r2SCAN gives AlRh$_2$Ta [P4/mmm, No. 123] a volume of 14.4 Å³/atom.
r2SCAN gives a chemically disordered alloy of Nb$_{0.25}$Ta$_{1.75}$O$_5$ [C2/c, No. 15] a volume of 12.0 Å³/atom.
r2SCAN predicts that B$_2$AsP [Pna2$_1$, No. 33] has a volume of 12.6 Å³/atom.
r2SCAN gives Cu$_4$La$_2$Ge$_3$Si [P-4m2, No. 115] a volume of 17.8 Å³/atom.
r2SCAN gives Pd$_2$LaSiP [I4mm, No. 107] a volume of 17.9 Å³/atom.
HSE06 gives Zr4BN3 [Pm-3m] a volume of 12.4 Å³/atom.
r²SCANh gives Ta$_2$Hg$_2$O$_7$ [Fd-3m, No. 227] a volume of 13.0 Å³/atom.
r²SCAN+rVV10 gives CdY$_5$Te$_4$ [I4/m, No. 87] a volume of 29.1 Å³/atom.